First-principles data

formula & space group & method & remark & result \\
\hline
BiMgNbO6 & P-421m & r2SCAN & - & conventional cell volume 218.0 Å³; number of formula units Z 2 \\
Sr3BiO3I3 & R-3, no. 148 & r2SCAN+rVV10 & - & unit-cell volume (hexagonal axes) 2254 Å³; number of atoms in the cell 60 \\
TaTi3Rh4Cu16 & P-43m, no. 215 & PBEsol & - & volume of the unit cell (Z = 1) 295.9 Å³; volume per atom 12.33 Å³ \\
ScPt5As & P4/mmm & HISS & - & conventional cell volume (7 atoms) 111.4 Å³ \\
siderite (FeCO3) & R-3c & SevenNet-l3i5 (machine-learned potential) & not the ground state & cell volume (hexagonal axes, Z = 6) 305.5 Å³ \\
Mg2Rh2PdSn4 & I-4m2, no. 119 & r2SCAN & - & volume of the unit cell (18 atoms) 373.0 Å³ \\
Dion–Jacobson layered perovskite CsSr2Nb3O10 & - & PBEsol & - & volume of the unit cell (16 atoms) 236.5 Å³ \\
w-BAs & - & WC & - & conventional cell volume 55.34 Å³; number of atoms in the cell 4 \\
YCu4Zn4Ga4 & I4/mmm, no. 139 & r2SCAN & - & unit cell volume (26 atoms) 378.0 Å³; volume per atom 14.54 Å³ \\
ZrSeTe & P6_3mc, no. 186 & rev-vdW-DF2 & - & cell volume (6 atoms) 171.5 Å³; volume per atom 28.59 Å³ \\
Ga3PSb2 & C222_1, no. 20 & LDA & - & conventional cell volume 594.0 Å³; number of formula units Z 4 \\
Zr2GeO3 & P-6m2 & MACE-MPA-0 (machine-learned potential) & doubtful: it relaxed to a cell whose proportions differ from the given one's by over 8% & unit cell volume (6 atoms) 95.92 Å³ \\